Q: What does r2SCAN give for niobium substituting for tungsten (NbW) in BaW₂O₆ (C2/m) (1 in 8)?
A: The a is 5.170 Å, the cell length b is 8.938 Å, the length of lattice vector c is 5.926 Å, the mean distance between the dopant and its 6 nearest neighbours is 1.994 Å and the change in average atomic volume is 0.268 %.

Q: What does optB86b-vdW give for rhombohedral perovskite LaAlO₃?
A: The a is 5.378 Å and the length of lattice vector c is 13.117 Å.
Measurements on it find a = 3.792 Å (pseudocubic perovskite, single crystal, pseudocubic cell).